r²SCAN predicts that Na15Sn4 (space group I-43d) has a modulus of elasticity in shear of 8.9 GPa, a modulus of elasticity in tension of 22.5 GPa, a Poisson's ratio ν of 0.27, a crystal density of 2.44 g/cm³, a bulk modulus (K) of 16.2 GPa and a universal anisotropy of 0.46.
r²SCAN predicts that Ti2B3 (space group Cmcm) has a modulus of elasticity in shear of 236 GPa, a modulus of elasticity in tension of 534 GPa, a Poisson's ratio ν of 0.13, a crystal density of 4.56 g/cm³, a bulk modulus (K) of 239 GPa and a universal anisotropy of 0.12.
r²SCAN gives LaPS3 (space group Pna2_1) a modulus of elasticity in shear of 17 GPa and a modulus of elasticity in tension of 46 GPa.
r²SCAN predicts that V8N (space group P4_2/mnm) has a modulus of elasticity in shear of 65.1 GPa, a modulus of elasticity in tension of 177 GPa, a Poisson's ratio ν of 0.36, a crystal density of 6.28 g/cm³, a bulk modulus (K) of 214 GPa and a universal anisotropy of 0.30.
r²SCAN gives Fe5Ni4 (space group I4/mmm) a modulus of elasticity in shear of 60 GPa and a modulus of elasticity in tension of 164 GPa.
r²SCAN gives NaEuCr2O8 (space group I-4m2) a modulus of elasticity in shear of 28.7 GPa, a modulus of elasticity in tension of 75.9 GPa, a Poisson's ratio ν of 0.32, a crystal density of 4.13 g/cm³, a bulk modulus (K) of 69.9 GPa and a universal anisotropy of 4.5.
r²SCAN predicts that CaPdO2 (space group C2/m) has a modulus of elasticity in shear of 57 GPa and a modulus of elasticity in tension of 148 GPa.
r²SCAN gives Ni6Ge2P (space group P-62m) a modulus of elasticity in shear of 65.7 GPa, a modulus of elasticity in tension of 177 GPa, a Poisson's ratio ν of 0.35, a crystal density of 8.50 g/cm³, a bulk modulus (K) of 192 GPa and a universal anisotropy of 1.1.
r²SCAN predicts that Cu3Se2S (space group Cmcm) has a modulus of elasticity in shear of 23.6 GPa, a modulus of elasticity in tension of 64.3 GPa, a Poisson's ratio ν of 0.36, a crystal density of 5.69 g/cm³, a bulk modulus (K) of 76.5 GPa and a universal anisotropy of 1.3.
PBEsol predicts that CuSn2As3 (space group Cc) has a modulus of elasticity in shear of 28 GPa and a modulus of elasticity in tension of 73 GPa.
r²SCAN predicts that Y4Zn2InAl (space group R-3m) has a modulus of elasticity in shear of 40.2 GPa, a modulus of elasticity in tension of 100 GPa, a Poisson's ratio ν of 0.24, a crystal density of 5.45 g/cm³, a bulk modulus (K) of 65.3 GPa and a universal anisotropy of 1.1.
r²SCAN predicts that Gd4SiS3 (space group I4/mmm) has a modulus of elasticity in shear of 56 GPa and a modulus of elasticity in tension of 138 GPa.
r²SCAN predicts that Cs2LiLa(BO3)2 (space group Pbcm) has a modulus of elasticity in shear of 25.2 GPa, a modulus of elasticity in tension of 65.8 GPa, a Poisson's ratio ν of 0.30, a crystal density of 4.59 g/cm³, a bulk modulus (K) of 55.0 GPa and a universal anisotropy of 0.23.
r²SCAN gives CuScSeS (space group C2/m) a modulus of elasticity in shear of 34 GPa and a modulus of elasticity in tension of 88 GPa.
r²SCAN gives Y2Ir12P7 (space group P-3) a modulus of elasticity in shear of 61.9 GPa, a modulus of elasticity in tension of 171 GPa, a Poisson's ratio ν of 0.38, a crystal density of 14.4 g/cm³, a bulk modulus (K) of 237 GPa and a universal anisotropy of 1.5.
r²SCAN predicts that Tb2CoGa8 (space group P4/mmm) has a modulus of elasticity in shear of 55.7 GPa, a modulus of elasticity in tension of 138 GPa, a Poisson's ratio ν of 0.24, a crystal density of 7.96 g/cm³, a bulk modulus (K) of 86.8 GPa and a universal anisotropy of 0.05.
r²SCAN predicts that LuYSi2O7 (space group C2) has a modulus of elasticity in shear of 66.1 GPa, a modulus of elasticity in tension of 173 GPa, a Poisson's ratio ν of 0.31, a crystal density of 5.11 g/cm³, a bulk modulus (K) of 149 GPa and a universal anisotropy of 1.3.
r²SCAN predicts that FePdPtAg (space group P4mm) has a modulus of elasticity in shear of 50.8 GPa, a modulus of elasticity in tension of 138 GPa, a Poisson's ratio ν of 0.36, a crystal density of 12.8 g/cm³, a bulk modulus (K) of 162 GPa and a universal anisotropy of 1.3.
r²SCAN gives Na10YbSn12 (space group I-43m) a modulus of elasticity in shear of 12.3 GPa, a modulus of elasticity in tension of 31.5 GPa, a Poisson's ratio ν of 0.28, a crystal density of 4.33 g/cm³, a bulk modulus (K) of 23.8 GPa and a universal anisotropy of 0.61.
r²SCAN gives CrNi4 (space group I4/m) a modulus of elasticity in shear of 101 GPa, a modulus of elasticity in tension of 260 GPa, a Poisson's ratio ν of 0.28, a crystal density of 8.81 g/cm³, a bulk modulus (K) of 200 GPa and a universal anisotropy of 0.99.
r²SCAN predicts that DyS (space group Fm-3m) has a modulus of elasticity in shear of 49.0 GPa, a modulus of elasticity in tension of 127 GPa, a Poisson's ratio ν of 0.30, a crystal density of 7.75 g/cm³, a bulk modulus (K) of 106 GPa and a universal anisotropy of 3.5.
r²SCAN gives ScMoN2 (space group R-3m) a modulus of elasticity in shear of 170 GPa, a modulus of elasticity in tension of 417 GPa, a Poisson's ratio ν of 0.23, a crystal density of 6.65 g/cm³, a bulk modulus (K) of 255 GPa and a universal anisotropy of 0.55.
r²SCAN gives Mn4Al11 (space group P-1) a modulus of elasticity in shear of 79 GPa and a modulus of elasticity in tension of 184 GPa.
r²SCAN gives Ti3Mo2SiC4 (space group P6_3/mmc) a modulus of elasticity in shear of 158 GPa and a modulus of elasticity in tension of 395 GPa.
r²SCAN predicts that CaMg6Zn2 (space group P4/mmm) has a modulus of elasticity in shear of 16.4 GPa, a modulus of elasticity in tension of 43.4 GPa, a Poisson's ratio ν of 0.33, a crystal density of 2.60 g/cm³, a bulk modulus (K) of 41.3 GPa and a universal anisotropy of 5.7.
r²SCAN gives Ni2ZnP2 (space group C2/m) a modulus of elasticity in shear of 62.2 GPa, a modulus of elasticity in tension of 164 GPa, a Poisson's ratio ν of 0.32, a crystal density of 6.27 g/cm³, a bulk modulus (K) of 150 GPa and a universal anisotropy of 0.40.
r²SCAN predicts that CoSn2 (space group I4/mcm) has a modulus of elasticity in shear of 66.1 GPa, a modulus of elasticity in tension of 164 GPa, a Poisson's ratio ν of 0.24, a crystal density of 9.04 g/cm³, a bulk modulus (K) of 104 GPa and a universal anisotropy of 0.19.
r²SCAN predicts that Y2Rh2Zn15 (space group R-3m) has a modulus of elasticity in shear of 50.9 GPa, a modulus of elasticity in tension of 131 GPa, a Poisson's ratio ν of 0.29, a crystal density of 7.76 g/cm³, a bulk modulus (K) of 103 GPa and a universal anisotropy of 0.18.
r2SCAN+rVV10 predicts that C7H8CuIN2O2 (space group P-1) has a modulus of elasticity in shear of 7.7 GPa, a modulus of elasticity in tension of 20.1 GPa, a Poisson's ratio ν of 0.30, a crystal density of 2.55 g/cm³, a bulk modulus (K) of 14.9 GPa and a universal anisotropy of 4.6.
r²SCAN gives La4Au2O9 (space group Pbcn) a modulus of elasticity in shear of 46.2 GPa, a modulus of elasticity in tension of 122 GPa, a Poisson's ratio ν of 0.32, a crystal density of 7.79 g/cm³, a bulk modulus (K) of 114 GPa and a universal anisotropy of 0.11.
r²SCAN predicts that MgZr(PO4)2·4H2O (space group P-1) has a modulus of elasticity in shear of 30.7 GPa, a modulus of elasticity in tension of 74.9 GPa, a Poisson's ratio ν of 0.22, a crystal density of 2.66 g/cm³, a bulk modulus (K) of 42.0 GPa and a universal anisotropy of 0.93.
r²SCAN predicts that Cu2Mn3O8 (space group C2/m) has a modulus of elasticity in shear of 76 GPa and a modulus of elasticity in tension of 196 GPa.